First-principles data

Cl on O's site in LaAsO4 [I41/a] was studied in r²SCAN with HSE06 band edges, where its emission FWHM at 300 K for hole capture in charge state -1 equals 0.74 eV.
N on O's site in MgSeO4 [Cmcm] (site 8g at 0.25 0.47 0.25) was studied in r²SCAN with HSE06 band edges (remark: further charges may be stable), where its emission FWHM at 300 K for hole capture in charge state -1 equals 0.72 eV.
Within r²SCAN+rVV10 with HSE06 band edges, $\mathrm{Mg_{Li}}$ in Li1 O2 Rb5 Te1 [P4/mmm, tetragonal] is found to have an emission FWHM at 300 K for hole capture in charge state 0 of 0.39 eV.
$\mathrm{Bi_{i}}$ in Ba1 Bi2 Mg2 [P$\bar{3}$m1, trigonal] was studied in r²SCAN+rVV10 with HSE06 band edges (remark: further charges may be stable), where its emission FWHM at 300 K for hole capture in charge state 0 equals 0.26 eV.
Within r²SCAN with HSE06 band edges, $\mathrm{Mg_{Na}}$ in Er1 Na1 O2 [C2/c, monoclinic] (crystallographic site 4e, x/a = 0, y/b = 0.82, z/c = 0.25) (remark: further charges may be stable) is found to have an emission FWHM at 300 K for hole capture in charge state 0 of 0.58 eV.
$\mathrm{V_{Te}}$ in Ag2 Ba1 F2 Sr1 Te2 [P4mm, tetragonal] (at (0, 0, 0.81), Wyckoff 1a) was studied in r²SCAN with HSE06 band edges (remark: further charges may be stable), where its full width at half maximum of the emission band at 300 K for electron capture at charge +2 equals 0.55 eV.
Within r²SCAN with HSE06 band edges, $\mathrm{Sb_{O}}$ in B1 Ca3 O3 Sb1 [P6$_{3}$/mmc, hexagonal] (remark: further charges may be stable) is found to have an emission FWHM at 300 K for hole capture in charge state -1 of 0.45 eV.
$\mathrm{V_{As}}$ in ordered AlAs$_{0.5}$P$_{0.5}$ [P$\bar{4}$m2, tetragonal] was studied in r²SCAN with HSE06 band edges (remark: further charges may be stable), where its emission FWHM at 300 K for hole capture in charge state 0 equals 0.41 eV.
O vacancy in orthorhombic-I HfO2 [Pbca] (site 8c at 0.0 0.02 0.74) was studied in hybrid DFT (HSE06) (remark: further charges may be stable), where its emission FWHM at 300 K for hole capture in charge state +1 equals 0.72 eV.
Within r²SCAN with HSE06 band edges, $\mathrm{Mg_{Ga}}$ in ordered inverse spinel MgGa$_{2}$O$_{4}$ [P4$_{1}$22, tetragonal] (on the 4b lattice site at 0.5, 0.24, 0) is found to have a full width at half maximum of the emission band at 300 K for electron capture at charge 0 of 0.68 eV.
Within r²SCAN+rVV10 with HSE06 band edges, $\mathrm{Sn_{In}}$ in In1 Na3 Se6 Tm2 [C2/m, monoclinic] is found to have an emission FWHM at 300 K for hole capture in charge state 0 of 0.34 eV.
$\mathrm{Mg_{Ga}}$ in Ga1 La1 O4 Sr1 [I4mm, tetragonal] was studied in r²SCAN with HSE06 band edges (remark: further charges may be stable), where its full width at half maximum of the emission band at 300 K for electron capture at charge 0 equals 0.55 eV.
Within r²SCAN with HSE06 band edges, $\mathrm{Ni_{Zn}}$ in Dy2 S4 Zn1 [Pnma, orthorhombic] is found to have an emission FWHM at 300 K for hole capture in charge state -1 of 0.41 eV.
Interstitial Au in β-Si3N4 [P63/m] was studied in DD-RSH-CAM, where its emission FWHM at 300 K for hole capture in charge state 0 equals 0.66 eV.
Within r²SCAN+rVV10 with HSE06 band edges, Ca on La's site in LaPS4 [I41/acd] (site 8a at 0 0.25 0.38) is found to have a full width at half maximum of the emission band at 300 K for electron capture at charge 0 of 0.50 eV.
Within r²SCAN+rVV10 with HSE06 band edges, $\mathrm{P_{Se}}$ in Na3 Se4 Si1 [P2$_{1}$/c, monoclinic] (crystallographic site 4e, x/a = 0.48, y/b = 0.15, z/c = 0.22) is found to have an emission FWHM at 300 K for hole capture in charge state -1 of 0.41 eV.
Within r²SCAN with HSE06 band edges, $\mathrm{Li_{Mg}}$ in ordered Mg$_{0.8}$Zn$_{0.2}$O [C2/m, monoclinic] (atomic position 4i: 0.2, 0, 0.8) (remark: further charges may be stable) is found to have a full width at half maximum of the emission band at 300 K for electron capture at charge 0 of 0.64 eV.
Within r²SCAN with HSE06 band edges, Sm vacancy in K3Sm(PO4)2 [P21/m] (remark: further charges may be stable; By its imaginary polar vibration the perfect crystal would distort at 0 K, and these numbers are for the undistorted form) is found to have a full width at half maximum of the emission band at 300 K for electron capture at charge -2 of 0.84 eV.
$\mathrm{V_{O}}$ in Ba2 La1 Nb1 O6 [C2/m, monoclinic] (atomic position 4i: 0.27, 0, 0.2) was studied in r²SCAN with HSE06 band edges (remark: further charges may be stable), where its emission FWHM at 300 K for hole capture in charge state +1 equals 0.60 eV.
Within r²SCAN with HSE06 band edges, $\mathrm{Pm_{Mg}}$ in ilmenite-type MgTiO$_{3}$ (remark: further charges may be stable) is found to have an emission FWHM at 300 K for hole capture in charge state 0 of 0.67 eV.
$\mathrm{Fe_{Mg}}$ in NaCl-type MgSe was studied in r²SCAN with HSE06 band edges, where its full width at half maximum of the emission band at 300 K for electron capture at charge +1 equals 0.35 eV.
$\mathrm{Ni_{Sc}}$ in Ni2 O7 Sc2 [Fd$\bar{3}$m, cubic] was studied in r²SCAN with HSE06 band edges, where its full width at half maximum of the emission band at 300 K for electron capture at charge +1 equals 0.33 eV.
Within r²SCAN with HSE06 band edges, $\mathrm{Al_{Si}}$ in alpha-quartz SiO$_{2}$ (remark: further charges may be stable) is found to have a full width at half maximum of the emission band at 300 K for electron capture at charge 0 of 0.87 eV.
$\mathrm{Cu_{C}}$ in 4H-SiC (at (0, 0, 0.19), Wyckoff 2a) was studied in hybrid DFT (HSE06) (remark: further charges may be stable), where its emission FWHM at 300 K for hole capture in charge state 0 equals 0.45 eV.